DFT results

(101) K$_2$HgCl$_4$·H$_2$O surface (space group Pbam), terminated by K over KH, from the bulk band edges by DFT (r2SCAN) → surface IP 6.42 eV
K$_3$(CO$_3$)F (space group R$\bar{3}$c), valence-band holes by HSE06 with spin–orbit coupling (remark: The holes are so heavy that they may hop rather than move in bands, which the calculation assumes) → maximum PF/τ at 300 K 4.4 ×10¹⁰ W/(m K² s), maximum PF/τ at 600 K 3.5 ×10¹⁰ W/(m K² s), maximum PF/τ at 900 K 2.5 ×10¹⁰ W/(m K² s)
CaPb$_2$WO$_6$ (space group P2$_1$/c) by DFT (r2SCAN) → occupation n_2p per O atom 5.0, occupied O 2p band centre relative to the VBM -2.61 eV
Mn2Co21B6 (space group Fm-3m), (100) surface, ending in 2 Mn over B by DFT (r2SCAN) → work function Φ 3.94 eV
HSO$_3$F (space group P2$_1$2$_1$2$_1$) by r2SCAN+rVV10 and r2SCAN → wavenumber ν̃ of the most intense IR line 2946 cm-1, I$_{IR}$ of the strongest band 2974 km/mol, sum of infrared (IR) band intensities 5446 km/mol, highest polar LO phonon frequency 3104 cm-1
pyrochlore La2Hf2O7 (space group Fd-3m) by HSEsol → calculated minimum direct band gap 5.85 eV, calculated band gap in the presence of spin-orbit coupling 5.77 eV, D$_{calc}$ 8.14 g cm⁻³, decomposition energy ΔE$_d$ (compound minus competing phases) -69 meV atom⁻¹ [expt.: density 7.84 g/cm³ (pyrochlore); La2Hf2O7 (pyrochlore, Fd-3m): optical gap 5.55 eV (film, indirect, annealed at 950 C, transmittance Tauc plot)]
ZrRuSi (space group Cc), neutral Ru-on-Zr antisite (11-fold site), 36-atom cell, from the pure elements by DFT (r2SCAN) → defect formation energy 2.22 eV
(001) BiCuS$_2$ surface (space group Pnma) by r2SCAN+rVV10 → surface energy per unit area 0.40 J m-2
InB$_3$O$_6$ (space group C2) by r2SCAN shifted to the HSE06 gap → direct-transition absorption onset at α = 1 × 10⁴ cm⁻¹ 5.98 eV, calculated blueshift of the absorption onset from the bandgap 0.71 eV, direct-transition absorption onset at α = 10 × 10⁴ cm⁻¹ 7.03 eV, α at 589 nm (direct transitions only) 0.00 per μm, ideal solar cell efficiency for a 0.5 μm thick absorber with direct absorption only 0.0 %
Ba2Pt4AgSn3 (space group P-4m2) by DFT (r2SCAN) → mean atoms-in-molecules (AIM) charge on Ba 1.34 e, mean atoms-in-molecules (AIM) charge on Pt -1.07 e, mean atoms-in-molecules (AIM) charge on Ag -0.02 e, mean atoms-in-molecules (AIM) charge on Sn 0.55 e
Tm$_5$Ni$_2$In$_4$ (space group Pbam) by DFT (r2SCAN) → mean Tm Bader volume 17.2 Å^3, mean Ni Bader volume 20.5 Å^3, mean In Bader volume 29.3 Å^3
Hf$_3$Ni$_8$Ga (space group R3m) by DFT (r2SCAN) → μ_0M_s 0.020 T, spin polarisation at the Fermi level 8 %